Calculated properties

Electrons in ThGeO4 in I41/a was studied in r²SCAN+SOC, where its thermopower S with 1e+18 carriers/cm³ at 900 K equals -668 uV/K, its thermopower S with 1e+19 carriers/cm³ at 900 K equals -472 uV/K, its thermopower S with 1e+20 carriers/cm³ at 900 K equals -287 uV/K and its thermopower S with 1e+21 carriers/cm³ at 900 K equals -151 uV/K.
an AlAs0.5P0.5/GaP heterostructure, strained to GaP (001) was studied in HSE06+SOC, where its conduction-band edge of GaP above that of AlAs0.5P0.5 equals 0.566 eV, its valence-band edge of AlAs0.5P0.5 above that of GaP equals -0.199 eV, its theoretical E_g(AlAs0.5P0.5) equals 1.852 eV and its theoretical E_g(GaP) equals 2.218 eV.
Li(Bi) in Ba2Bi2O5 in P2_1/c, No. 14 was studied in the study of a defect (r²SCAN, against HSE06's band edges), where its E_form (mid-gap Fermi level, growth conditions favoring the defect) equals 0.94 eV.
Within r²SCAN+rVV10, ordered Sn0.125Ge0.875Te in R3m, No. 160 (at 300 K) is found to have a heat-carrier mean free path (median) of 16 nm, a median velocity of the phonons responsible for heat conduction of 1.6 km/s and a median heat-carrier lifetime of 9.1 ps.
La2Pt9Ga in Cmmm, No. 65 was studied in r2SCAN, where its volume-normalised absorption cross-section of a small spherical particle in water over 400–700 nm equals 14 μm²/μm³ and its volume-normalised absorption cross-section of a small spherical particle in water over 700–1350 nm equals 3.8 μm²/μm³.
Within r²SCAN+rVV10, InSeBr (indium selenide bromide) in C2/m, No. 12 is found to have an overall nucleus-to-nucleus thickness of the 2D sheet of 3.57 Å, an interlayer d-spacing of the bulk of 6.23 Å and a shortest interatomic distance between layers of 3.79 Å.
LaLuAl2O6 in P-3m1 was studied in PET-OMat-S (machine-learned potential), where its V/N equals 12.5 Å³/atom.
Hf2Sn3Se10 in C2/m, No. 12 was studied in HSE06+D3(BJ), where its theoretical lowest direct band-gap energy E_dir equals 0.883 eV.
ScVNi2Sn2 in Pmn2_1, No. 31 was studied in r2SCAN, where its K/μ equals 1.84, its speed of sound (longitudinal) equals 5.50 km/s, its shear wave velocity equals 3.09 km/s, its mean sound velocity v_m equals 3.44 km/s, its Debye temperature equals 394 K and its minimum phonon thermal conductivity equals 0.96 W m-1 K-1.
Within r²SCAN+SOC, electrons in SrSe2 in I4/mcm, No. 140 (remark: The undoped crystal's own electrons and holes change the coefficient by 10 μV/K or more up to 10¹⁸ per cm³ at 900 K, and the second set's often at heavier doping and lower temperature too. Those values hang on the gap, and on giving electrons and holes the same relaxation time. r2SCAN usually makes a gap too narrow. HSE06 gives these bands a gap of 1.47 eV) is found to have a peak relaxation-time-normalized power factor at 300 K of 32 ×10¹⁰ W/(m K² s), a peak relaxation-time-normalized power factor at 600 K of 95 ×10¹⁰ W/(m K² s) and a peak relaxation-time-normalized power factor at 900 K of 150 ×10¹⁰ W/(m K² s).
Within HSE06+SOC, electrons in ordered Hg0.5Zn0.5S in P-4m2, No. 115 is found to have a thermopower S with 1e+18 carriers/cm³ at 600 K of -338 uV/K, a thermopower S with 1e+19 carriers/cm³ at 600 K of -158 uV/K and a thermopower S with 1e+20 carriers/cm³ at 600 K of -49 uV/K.
LuY2Cu in P4/mmm, No. 123 was studied in PBEsol, where its elastic Debye temperature θ_D equals 224.3 K.
Within r2SCAN, SrCuTiSe3 in Cmcm is found to have a strontium electric field gradient (V_zz) of -1.02 ×10²¹ V/m², a quadrupole asymmetry parameter for strontium of 0.78, an absolute value of eQV_zz/h at the strontium nucleus of 7.56 MHz, a highest nuclear quadrupole resonance frequency of strontium of 1.19 MHz, a copper electric field gradient (V_zz) of 0.079 ×10²¹ V/m² and a quadrupole asymmetry parameter for copper of 0.62.
Within r2SCAN, La5Cu4GaAl15 in I4mm, No. 107 is found to have a nearest-neighbour Cu–Al distance of 2.42 Å, a nearest-neighbour Ga–Al distance of 2.51 Å and a nearest-neighbour La–Al distance of 3.20 Å.
Within r2SCAN, the (10-10) surface of Zr5Al4 in P63/mcm (ending in Al over Zr) is found to have a vacuum work function of 4.46 eV.
Within rVV10, Ge3O4 in P2_1/c, No. 14 is found to have a ρ_calc of 4.881 g cm⁻³, a mean NN distance of 1.928 Å, a lattice constant a of 7.655 Å, a unit cell dimension b of 4.616 Å, a lattice parameter c of 5.441 Å and a conventional-cell β of 94.13 degrees.
ordered Na2AgI2.5Cl0.5 in C2/m, No. 12 was studied in HSE06, where its theoretical lowest direct band-gap energy E_dir equals 3.558 eV and its hole eff. mass (directional harmonic avg.) equals 0.691 m_e.
YCuSnTe3 in Cmcm, No. 63 was studied in r²SCAN+rVV10, where its Y 4d electron count per atom (filled states) equals 2.0, its Cu 3d electron count per atom (filled states) equals 9.8, its DOS-weighted average of E − E_VBM over occupied Cu 3d states equals -2.33 eV, its Sn 5s electron count per atom (filled states) equals 1.9, its DOS-weighted average of E − E_VBM over occupied Sn 5s states equals -6.32 eV and its Sn 5p electron count per atom (filled states) equals 1.7.
Within r2SCAN, L12-ordered Mn3Ir is found to have a Drude plasma frequency of 4.24 eV, an RMS Fermi velocity of 5.07 ×10⁵ m/s, a ρ·λ of 14.3 ×10⁻¹⁶ Ω m² and a current spin polarisation P of -28 %.
Within r2SCAN, trirutile magnesium antimonate is found to have a bulk elastic modulus of 187 GPa.
TlMgTiCl6 in Cc was studied in r²SCAN+U+rVV10, where its modulus of the Ti atomic spin moment with SO coupling equals 0.84 μB and its net μ_spin (SOC) equals 1.00 μB per formula unit.
V(Cu) in aktashite (Cu6Hg3As4S12) (site 9b at 0.03 0.6 0, in the growth that favours it most) was studied in r²SCAN with HSE06 band edges, where its formation energy for E_F in the middle of the band gap equals 0.03 eV.
Within r2SCAN, ordered Ga0.5Al0.5N in R3m, No. 160 is found to have a ΔH_f of -1.12 eV atom⁻¹.
Within r²SCAN+rVV10, Ba2GeTe2Se2 in P21/m is found to have an energy above the convex hull of 0.0 meV/atom, a cohesive energy of 4.16 eV atom⁻¹, a ρ_calc of 5.34 g cm⁻³ and a formation energy with SOC of -1.450 eV atom⁻¹.
Within HSE06+SOC, electrons in YCuS2 in P2_12_12_1, No. 19 is found to have a thermopower S with 1e+18 carriers/cm³ at 900 K of -609 uV/K, a thermopower S with 1e+19 carriers/cm³ at 900 K of -413 uV/K, a thermopower S with 1e+20 carriers/cm³ at 900 K of -233 uV/K and a thermopower S with 1e+21 carriers/cm³ at 900 K of -120 uV/K.
CaBiS3 in C2/m, No. 12 (on the lattice of CaBiSe3) was studied in PET-OMAD-S (machine-learned potential) (remark: without LO-TO splitting), where its highest phonon wavenumber at q = 0 (without LO–TO splitting) equals 390 cm^-1.
Sr2PdCu3Ga4 in P-4m2 was studied in r2SCAN, where its mean atoms-in-molecules (AIM) charge on Sr equals 1.38 e, its mean atoms-in-molecules (AIM) charge on Pd equals -0.82 e, its mean atoms-in-molecules (AIM) charge on Cu equals -0.50 e and its mean atoms-in-molecules (AIM) charge on Ga equals -0.11 e.
Fe3Co5 in R-3m, No. 166 was studied in r2SCAN, where its interband ε_2 at 3 eV equals 20 and its interband ε_2 at 5 eV equals 4.6.
La5Zn2In5 in C2/m, No. 12 was studied in r2SCAN, where its nearest-neighbour Zn–In distance equals 2.84 Å, its In–In nearest-neighbor distance equals 3.11 Å, its nearest-neighbour La–Zn distance equals 3.15 Å and its nearest-neighbour La–In distance equals 3.29 Å.
La2Zn2Ga in C2/m, No. 12 was studied in r2SCAN, where its interband ε_2 at 3 eV equals 11 and its interband ε_2 at 5 eV equals 7.3.
C12H16B2CaO6 in P-1 was studied in r²SCAN+rVV10, where its energy above the convex hull equals 151 meV/atom, its cohesive energy equals 5.07 eV atom⁻¹ and its ρ_calc equals 1.58 g cm⁻³.
CsCdMnCl6 in C2, No. 5 was studied in HSE06, where its theoretical lowest direct bandgap equals 2.06 eV.